Computed values

A (110) slab of Cu8Sb (thickness ~11 Å, Ag replacing the outermost Cu atoms) was studied in HSE06, where its work function equals 4.59 eV.

A (100) slab of Mg2Ag2In (≈8-Å-thick layer, indices in the ordered crystal's lattice basis) was studied in r2SCAN, where its work function equals 3.87 eV.

Within r2SCAN, CoCuGa2 (211) (Fm-3m) is found to have a work function of 4.66 eV.

The (11-20) surface of CaAg2Zn3 (P6/mmm) was studied in r2SCAN, where its work function equals 3.83 eV.

Within r2SCAN, CaYCu4Si4 (100) (P4/mmm) (terminated by YCu2Si2 over CaCu2Si2) is found to have a work function of 4.30 eV.

Within r2SCAN, SrRu2Ge2 (001) (I4/mmm) (terminated by a half layer of Sr over Ge) is found to have a work function of 1.90 eV.

Within r²SCAN+SOC, ordered Hf0.5Ti0.5TaGe (100) (I4mm) (film thickness 3.8 Å) is found to have a work function of 3.94 eV.

Mg2CuZn3 (11-20) (P6_3/mmc) was studied in r2SCAN, where its work function equals 4.28 eV.

Within r2SCAN, Ta6ReAu (210) (Pm-3) is found to have a work function of 4.29 eV.

Pd5Au2In2 (100) (Cmcm) was studied in r2SCAN, where its work function equals 4.67 eV.

The (001) surface of MnV5O12 (C2) (ending in O over O and O) was studied in r2SCAN, where its work function equals 6.51 eV.

Within r2SCAN, Ti4GeC3 (10-11) (P6_3/mmc) (terminated by Ti over C (out of TiC), Ge, Ti, Ti, Ti, C, C, TiC, Ti, Ge, C and Ti) is found to have a work function of 3.46 eV.

Rh2ZrSi (130) (Cmcm) was studied in r2SCAN, where its work function equals 4.21 eV.

Within r2SCAN, Cu3MgFe2O8 (11-20) (R-3m) (terminated by a half layer of Cu2O4 over CuMgFe2O4) is found to have a work function of 5.91 eV.

Hf6GeAs2 (10-10) (P-62m) (film thickness 18.7 Å) was studied in HSE12s, where its work function equals 3.87 eV.

AuSbTe (100) (C2/m) was studied in r²SCAN+rVV10, where its work function equals 4.33 eV.

MgV6O15 (100) (Cm) (terminated by O over O and O) was studied in r2SCAN, where its work function equals 6.40 eV.

PbHf2O2 (102) (I4/mmm) was studied in r2SCAN, where its work function equals 3.53 eV.

Cr2P5O16 (001) (P2/c) (terminated by O over O and P) was studied in r2SCAN, where its work function equals 8.27 eV.

Within r2SCAN, the (010) surface of Ti2CuGe4 (Cmcm) is found to have a work function of 4.26 eV.

Within r2SCAN, Sc5SiSe5 (001) (C2/m) (terminated by a half layer of Se over ScSe) is found to have a work function of 4.39 eV.

Within r2SCAN, the (101) surface of CaZn2Si2 (I4/mmm) (ending in Zn over Si) is found to have a work function of 4.60 eV.

Mn2Co3Ni (100) (Cmmm) was studied in r2SCAN, where its work function equals 4.46 eV.

The (100) surface of Y5Bi4Se (I4/m) (ending in YSe over YBi) was studied in r²SCAN+rVV10, where its work function equals 2.84 eV.

The (100) surface of YMg5Rh6 (Cmmm) (ending in YMg5Rh6 over YMg5Rh6) was studied in r2SCAN, where its work function equals 4.07 eV.

Within BEEF-vdW, the (010) surface of Co2Pt6Ni (Fmmm) (11.2 Å film) is found to have a work function of 5.61 eV.

The (100) surface of Y8Ag2Ga (C2/m) (8.4 Å film) was studied in SCAN+rVV10, where its work function equals 3.24 eV.

Ba2GaSn3 (20-1) (Cm) (terminated by Sn over Ba and Sn) was studied in r2SCAN, where its work function equals 3.54 eV.

HfZrC (11-20) (P3m1) (film thickness 6.5 Å) was studied in r²SCAN+SOC, where its work function equals 3.19 eV.

Within r2SCAN, TbAgAs2 (100) (Pnma) (terminated by Tb over As) is found to have a work function of 3.11 eV.

Within r²SCAN+rVV10, NdBiBr (102) (P4/nmm) is found to have a work function of 3.10 eV.

A (100) slab of Pd4Au5 (t_film ≈ 8 Å, surface ∥ parent {110}_cubic, outermost Au → Cu) was studied in PBEsol, where its work function equals 4.81 eV.